Simulation summary

Hf3WSi8 (Amm2) | PBEsol | unit-cell volume (Z = 2): 368.5 Å³ | volume per atom: 15.35 Å³